DFT results

Calculations on ZrTi2InC (P4/mmm) with r²SCAN+SOC yield a unit cell volume (Z = 1) of 82.50 Å³. With revTPSS, we obtain for Ruddlesden-Popper Sr₂SnO₄ (I4/mmm, No. 139) a unit cell volume (14 atoms) of 211.1 Å³.